formula; symmetry; theory; remark; result
B2CaGeO6; No. 148; MACE-MPA-0 (machine-learned potential); -; "cell volume (hexagonal axes) 310.3 Å³; number of atoms in the cell 30"
beta-Cl3CrRb; -; PET-OMat-S (machine-learned potential); not the ground state; "cell volume 566.9 Å³; number of formula units Z 4; volume per atom 28.35 Å³"
EuIrGe3 (europium iridium germanide); No. 107; revPBE; -; cell volume (10 atoms) 205.0 Å³
GaSc5N6 (gallium scandium nitride); No. 8; PET-MAD-S 1.6 (machine-learned potential); -; cell volume (Z = 2) 311.3 Å³
Ba2IrC2 (barium iridium carbide); No. 164; DFT-PBE; -; "cell volume 119.5 Å³; number of formula units Z 1"
Br2CsF; No. 123; r2SCAN+rVV10; -; "cell volume 128.5 Å³; number of atoms in the cell 4; volume per atom 32.13 Å³"
delta-AuSn; -; PET-OMAD-S (machine-learned potential); -; cell volume (Z = 2) 89.96 Å³
Ti-Tc-Rh compound Ti2TcRh; No. 225; DFT-PBEsol; -; "cell volume 229.3 Å³; number of formula units Z 4"